Computed values

Calculations on Na2SnSiS4 [Pmn21] with HSE06 yield a calculated minimum direct band gap of 3.09 eV, a calculated energy gap including spin-orbit interaction of 2.84 eV and a calculated direct band gap with SOC of 2.97 eV.